When Zn2NBr [Pna21] is calculated with r2SCAN (remark: signs depend on the cell's orientation), the second-harmonic generation coefficient d33 is -3.58 pm/V, the second-harmonic generation coefficient d32 is 1.80 pm/V and the second-harmonic generation coefficient d31 is 1.23 pm/V. When ordered PbZr0.5Ti0.5O3 [Cm, no. 8] is calculated with r2SCAN (remark: signs depend on the cell's orientation), the second-harmonic generation coefficient d13 is -9.69 pm/V, the second-harmonic generation coefficient d11 is -8.54 pm/V, the second-harmonic generation coefficient d12 is 3.31 pm/V, the second-harmonic generation coefficient d32 is 2.02 pm/V, the second-harmonic generation coefficient d33 is 1.21 pm/V and the second-harmonic generation coefficient d31 is -0.27 pm/V.